Calculated properties

When CB electrons in monoclinic AsCa₂NZn (space group #11) is calculated with r2SCAN + SOC (remark: The undoped crystal's own electrons and holes change the coefficient by 10 μV/K or more up to 10¹⁸ per cm³ at 900 K, and the second set's often at heavier doping and lower temperature too. Those values hang on the gap, and on giving electrons and holes the same relaxation time. r2SCAN usually makes a gap too narrow. HSE06 gives these bands a gap of 1.45 eV), the thermopower S with 1e+18 carriers/cm³ at 600 K is -707 μV K⁻¹, the thermopower S with 1e+19 carriers/cm³ at 600 K is -510 μV K⁻¹, the thermopower S with 1e+20 carriers/cm³ at 600 K is -313 μV K⁻¹ and the thermopower S with 1e+21 carriers/cm³ at 600 K is -132 μV K⁻¹.
When CB electrons in tetragonal Au₂BaTe₂ (space group #141) is calculated with r2SCAN + SOC, the thermopower S with 1e+18 carriers/cm³ at 600 K is -524 μV K⁻¹, the thermopower S with 1e+19 carriers/cm³ at 600 K is -327 μV K⁻¹ and the thermopower S with 1e+20 carriers/cm³ at 600 K is -146 μV K⁻¹.
We ran r2SCAN + SOC on holes in LiGa(NH2)4 (space group P21) and found that its thermopower S with 1e+18 carriers/cm³ at 600 K is 715 μV K⁻¹, its thermopower S with 1e+19 carriers/cm³ at 600 K is 517 μV K⁻¹, its thermopower S with 1e+20 carriers/cm³ at 600 K is 320 μV K⁻¹ and its thermopower S with 1e+21 carriers/cm³ at 600 K is 136 μV K⁻¹.
We ran r2SCAN + SOC on CB electrons in orthorhombic GeHgSe (space group #31) (remark: The undoped crystal's own electrons and holes change the coefficient by 10 μV/K or more up to 10¹⁹ per cm³ at 600 K and up to 10¹⁹ at 900 K, and the second set's often at heavier doping and lower temperature too. Those values hang on the gap, and on giving electrons and holes the same relaxation time. r2SCAN usually makes a gap too narrow. HSE06 gives these bands a gap of 0.45 eV) and found that its thermopower S with 1e+18 carriers/cm³ at 600 K is -224 μV K⁻¹, its thermopower S with 1e+19 carriers/cm³ at 600 K is -298 μV K⁻¹, its thermopower S with 1e+20 carriers/cm³ at 600 K is -136 μV K⁻¹ and its thermopower S with 1e+21 carriers/cm³ at 600 K is -59 μV K⁻¹.
We ran HSE06 + SOC on free holes in tetragonal AlNi₂SbZr₂ (space group #122) and found that its thermopower S with 1e+18 carriers/cm³ at 600 K is 548 μV K⁻¹, its thermopower S with 1e+19 carriers/cm³ at 600 K is 572 μV K⁻¹, its thermopower S with 1e+20 carriers/cm³ at 600 K is 378 μV K⁻¹ and its thermopower S with 1e+21 carriers/cm³ at 600 K is 188 μV K⁻¹.
We ran r2SCAN + SOC on holes in Sr(N3)2 (space group Fddd) (remark: The holes are so heavy that they may hop rather than move in bands, which the calculation assumes) and found that its thermopower S with 1e+18 carriers/cm³ at 600 K is 842 μV K⁻¹, its thermopower S with 1e+19 carriers/cm³ at 600 K is 643 μV K⁻¹, its thermopower S with 1e+20 carriers/cm³ at 600 K is 445 μV K⁻¹ and its thermopower S with 1e+21 carriers/cm³ at 600 K is 247 μV K⁻¹.
When free holes in orthorhombic InO(OH) (indium oxyhydroxide) (space group #31) is calculated with r2SCAN + SOC, the thermopower S with 1e+18 carriers/cm³ at 600 K is 852 μV K⁻¹, the thermopower S with 1e+19 carriers/cm³ at 600 K is 654 μV K⁻¹, the thermopower S with 1e+20 carriers/cm³ at 600 K is 457 μV K⁻¹ and the thermopower S with 1e+21 carriers/cm³ at 600 K is 271 μV K⁻¹.
We ran r2SCAN + SOC on free holes in tetragonal Al₄BaO₁₂Sb₂ (space group #87) and found that its thermopower S with 1e+18 carriers/cm³ at 600 K is 676 μV K⁻¹, its thermopower S with 1e+19 carriers/cm³ at 600 K is 477 μV K⁻¹, its thermopower S with 1e+20 carriers/cm³ at 600 K is 281 μV K⁻¹ and its thermopower S with 1e+21 carriers/cm³ at 600 K is 94 μV K⁻¹.
When free holes in cubic F₃HgK (space group #221) is calculated with r2SCAN + SOC (remark: The undoped crystal's own electrons and holes change the coefficient by 10 μV/K or more up to 10¹⁸ per cm³ at 900 K, and the second set's often at heavier doping and lower temperature too. Those values hang on the gap, and on giving electrons and holes the same relaxation time. r2SCAN usually makes a gap too narrow. HSE06 gives these bands a gap of 2.16 eV), the thermopower S with 1e+18 carriers/cm³ at 600 K is 737 μV K⁻¹, the thermopower S with 1e+19 carriers/cm³ at 600 K is 539 μV K⁻¹, the thermopower S with 1e+20 carriers/cm³ at 600 K is 341 μV K⁻¹ and the thermopower S with 1e+21 carriers/cm³ at 600 K is 143 μV K⁻¹.
We ran HSE06 + SOC on holes in SrAlH5 (space group Pbcm) and found that its thermopower S with 1e+18 carriers/cm³ at 600 K is 586 μV K⁻¹, its thermopower S with 1e+19 carriers/cm³ at 600 K is 392 μV K⁻¹, its thermopower S with 1e+20 carriers/cm³ at 600 K is 229 μV K⁻¹ and its thermopower S with 1e+21 carriers/cm³ at 600 K is 151 μV K⁻¹.
We ran HSE06 + SOC on free holes in triclinic Zn₃(BO₃)₂ (zinc orthoborate) (space group #2) and found that its thermopower S with 1e+18 carriers/cm³ at 600 K is 744 μV K⁻¹, its thermopower S with 1e+19 carriers/cm³ at 600 K is 545 μV K⁻¹, its thermopower S with 1e+20 carriers/cm³ at 600 K is 347 μV K⁻¹ and its thermopower S with 1e+21 carriers/cm³ at 600 K is 148 μV K⁻¹.
We ran r2SCAN + SOC on CB electrons in triclinic HgC₁₂N₆H₈Br₂ (space group #2) (remark: The undoped crystal's own electrons and holes change the coefficient by 10 μV/K or more up to 10¹⁸ per cm³ at 900 K, and the second set's often at heavier doping and lower temperature too. Those values hang on the gap, and on giving electrons and holes the same relaxation time. r2SCAN usually makes a gap too narrow. HSE06 gives these bands a gap of 2.51 eV) and found that its thermopower S with 1e+18 carriers/cm³ at 600 K is -705 μV K⁻¹, its thermopower S with 1e+19 carriers/cm³ at 600 K is -507 μV K⁻¹, its thermopower S with 1e+20 carriers/cm³ at 600 K is -308 μV K⁻¹ and its thermopower S with 1e+21 carriers/cm³ at 600 K is -104 μV K⁻¹.
We ran r2SCAN + SOC on free holes in tetragonal Cd₂OS (space group #122) (remark: The undoped crystal's own electrons and holes change the coefficient by 10 μV/K or more up to 10¹⁸ per cm³ at 600 K and up to 10¹⁹ at 900 K, and the second set's often at heavier doping and lower temperature too. Those values, of which some even have their sign reversed, hang on the gap, and on giving electrons and holes the same relaxation time. r2SCAN usually makes a gap too narrow. HSE06 gives these bands a gap of 1.33 eV) and found that its thermopower S with 1e+18 carriers/cm³ at 600 K is 660 μV K⁻¹, its thermopower S with 1e+19 carriers/cm³ at 600 K is 494 μV K⁻¹, its thermopower S with 1e+20 carriers/cm³ at 600 K is 306 μV K⁻¹ and its thermopower S with 1e+21 carriers/cm³ at 600 K is 155 μV K⁻¹.
When free holes in monoclinic C₆H₄Cu₂N₄S₂ (space group #14) is calculated with r2SCAN + SOC (remark: The undoped crystal's own electrons and holes change the coefficient by 10 μV/K or more up to 10¹⁹ per cm³ at 900 K, and the second set's often at heavier doping and lower temperature too. Those values hang on the gap, and on giving electrons and holes the same relaxation time. r2SCAN usually makes a gap too narrow. HSE06 gives these bands a gap of 2.05 eV), the thermopower S with 1e+18 carriers/cm³ at 600 K is 738 μV K⁻¹, the thermopower S with 1e+19 carriers/cm³ at 600 K is 541 μV K⁻¹, the thermopower S with 1e+20 carriers/cm³ at 600 K is 344 μV K⁻¹ and the thermopower S with 1e+21 carriers/cm³ at 600 K is 160 μV K⁻¹.
When free holes in monoclinic CdCN₃H₆Br₃ (guanidinium tribromocadmate) (space group #15) is calculated with r2SCAN + SOC, the thermopower S with 1e+18 carriers/cm³ at 600 K is 752 μV K⁻¹, the thermopower S with 1e+19 carriers/cm³ at 600 K is 554 μV K⁻¹, the thermopower S with 1e+20 carriers/cm³ at 600 K is 354 μV K⁻¹ and the thermopower S with 1e+21 carriers/cm³ at 600 K is 150 μV K⁻¹.
We ran r2SCAN + SOC on CB electrons in rhombohedral Ba₃InO₆Rh (space group #167) and found that its thermopower S with 1e+18 carriers/cm³ at 600 K is -500 μV K⁻¹, its thermopower S with 1e+19 carriers/cm³ at 600 K is -305 μV K⁻¹, its thermopower S with 1e+20 carriers/cm³ at 600 K is -136 μV K⁻¹ and its thermopower S with 1e+21 carriers/cm³ at 600 K is -60 μV K⁻¹.
We ran r2SCAN + SOC on free holes in rhombohedral Ga₂O₇Sb₂Sr (space group #155) and found that its thermopower S with 1e+18 carriers/cm³ at 600 K is 786 μV K⁻¹, its thermopower S with 1e+19 carriers/cm³ at 600 K is 588 μV K⁻¹, its thermopower S with 1e+20 carriers/cm³ at 600 K is 391 μV K⁻¹ and its thermopower S with 1e+21 carriers/cm³ at 600 K is 203 μV K⁻¹.
When CB electrons in tetragonal Ba₂Se₂Te (space group #139) is calculated with r2SCAN + SOC, the thermopower S with 1e+18 carriers/cm³ at 600 K is -588 μV K⁻¹, the thermopower S with 1e+19 carriers/cm³ at 600 K is -391 μV K⁻¹, the thermopower S with 1e+20 carriers/cm³ at 600 K is -207 μV K⁻¹ and the thermopower S with 1e+21 carriers/cm³ at 600 K is -75 μV K⁻¹.